NbCoRuGa (F-43m)
functional: DFT (r2SCAN)
electron occupation of the 4s subshell per gallium atom: 1.1
centre of gravity of the occupied Ga 4s states with respect to the Fermi energy: -7.77 eV
electron occupation of the 4p subshell per gallium atom: 2.4
centre of gravity of the occupied Ga 4p states with respect to the Fermi energy: -3.80 eV